First-principles data

SrCdOSe in P63mc was studied in MACE-MPA-0 (machine-learned potential), where its lowest q = 0 optical phonon frequency ν_opt (minus sign if imaginary) equals 37.58 cm-1.
Cu7Sn3 in C2/m was studied in r²SCAN, where its average volume per atom equals 14.9 Å3/atom.